Simulation summary

SnPb4Se5 in R-3m, #166, +2.4% axial strain in the [1-100] direction | DFT (PBEsol) | computed E_gap: 0.00 eV
HgCrBr3 in R-3, #148 | r2SCAN+U+rVV10 | computed E_gap: 0.45 eV
TbCo2Si2 in I4/mmm | PBEsol+DMFT (remark: 4f levels left out) | computed E_gap: 0.00 eV
Bi6Ti3WO18 in P1, #1 | DFT (r2SCAN) | computed E_gap: 2.72 eV
YCo2NiGa4 in R-3m | hybrid DFT (HSE06) | computed E_gap: 0.00 eV
Fe3Pt4Ni in I4/mmm, #139 | hybrid DFT (HSE06) | computed E_gap: 0.00 eV
Pb5SnS5Te in P3m1 | BEEF-vdW | computed E_gap: 0.43 eV
BiSbBr6 in C2, #5 | r2SCAN+rVV10 | computed E_gap: 2.55 eV